{"compound": "Dy2O3(110) on top of NaMgF3(001)", "method": "r²SCAN+rVV10", "ideal work of separation (W_sep) [J m-2]": 1.12, "d_min (film–substrate) [Å]": 2.07, "interface dipole [eV]": -1.04}
{"compound": "MgBe2N2(0001) on top of InGa3N4(010) [wurtzite (11-20)]", "method": "r²SCAN+rVV10", "ideal work of separation (W_sep) [J m-2]": 1.77, "d_min (film–substrate) [Å]": 1.65, "interface dipole [eV]": -0.74}
{"compound": "RuGe(100) on top of ferroelectric orthorhombic HfO2(100)", "method": "r²SCAN+rVV10", "ideal work of separation (W_sep) [J m-2]": 1.34, "d_min (film–substrate) [Å]": 2.07, "interface dipole [eV]": -0.33}
{"compound": "Ta2C(01-11) on top of CaF2(110)", "method": "r²SCAN+rVV10", "remark": "this method failed a lab check: work of separation", "ideal work of separation (W_sep) [J m-2]": 1.01}
{"compound": "Ni(111) on Ga2O3(11−20) (corundum structure)", "method": "r²SCAN+rVV10", "remark": "this method failed a lab check: a work of adhesion's change between two substrates", "separation work [J m-2]": 1.55, "W_ad (capped at 2γ_metal) [J m-2]": 1.55, "angle of contact [degrees]": 112}
{"compound": "Pm-3m NdZn(110) on Fm-3m Pt(111)", "method": "r²SCAN+rVV10", "ideal work of separation (W_sep) [J m-2]": 4.30, "d_min (film–substrate) [Å]": 2.47, "work function of NdZn minus that of Pt [eV]": -2.35}
{"compound": "R3m NiS(10-11) on Pmmn Ag3Sn(001)", "method": "r²SCAN+rVV10", "ideal work of separation (W_sep) [J m-2]": 1.20, "d_min (film–substrate) [Å]": 2.51, "work function of NiS minus that of Ag3Sn [eV]": 1.08}
{"compound": "Ir(100) on top of LiF(100)", "method": "r²SCAN+rVV10", "remark": "this method failed a lab check: work of separation", "ideal work of separation (W_sep) [J m-2]": 0.60}
{"compound": "AlInN2(100) [wurtzite (11-20)] on top of AlInP2(112) [zincblende (110)]", "method": "r²SCAN+rVV10", "ideal work of separation (W_sep) [J m-2]": 1.62, "d_min (film–substrate) [Å]": 1.72, "interface dipole [eV]": -0.79}
{"compound": "YTaO4(001) on top of Cs2TeCl6(100)", "method": "r²SCAN+rVV10", "ideal work of separation (W_sep) [J m-2]": 0.35, "d_min (film–substrate) [Å]": 2.83, "interface dipole [eV]": 1.69}
{"compound": "ZnSiAs2(101) on top of GdInO3(11-20)", "method": "r²SCAN+rVV10", "ideal work of separation (W_sep) [J m-2]": 0.719, "d_min (film–substrate) [Å]": 1.92, "interface dipole [eV]": 0.203}
{"compound": "CoPt(001) on top of SiSe2(010)", "method": "r²SCAN+rVV10", "remark": "this method failed a lab check: work of separation", "ideal work of separation (W_sep) [J m-2]": 1.90}